When Pd2Ge on β-Ga2O3(-201) is calculated with r²SCAN, the interfacial energy is 1.58 J/m².
We ran SCAN on Na2Ti3O7 (sodium trititanate) in P21/m and found that its unit-cell parameter a is 8.513 Å, its b lattice parameter is 3.778 Å, its lattice parameter c is 9.113 Å and its angle β between lattice vectors a and c is 101.73 deg.
When CaPbSe2 in R-3m is calculated with GGA-PBEsol, the me* is 0.20 m_0.
When electrons in the conduction band of tetragonal zinc fluoride is calculated with HSE06+SOC, the maximum power factor per unit relaxation time (PF/τ) at 300 K is 2.8 ×10¹⁰ W/(m K² s), the maximum power factor per unit relaxation time (PF/τ) at 600 K is 7.9 ×10¹⁰ W/(m K² s) and the maximum power factor per unit relaxation time (PF/τ) at 900 K is 14 ×10¹⁰ W/(m K² s).